Calculated properties

According to r2SCAN meta-GGA, the Ga–Pd antisite pair in Pd5Ga3 (space group Pbam, orthorhombic) (charge: 0) has an energy required to interchange two atoms on nearby lattice sites of 1.23 eV. At the r2SCAN meta-GGA level, Hf and Ti on each other's sites in HfTi3N4 (space group Pm-3m) (charge: 0) shows an energy required to interchange two atoms on nearby lattice sites of -0.21 eV. According to r²SCAN+rVV10, Al and In on each other's sites in InAl3Sb4 (space group P-43m) (charge: 0) has an energy required to interchange two atoms on nearby lattice sites of -0.04 eV.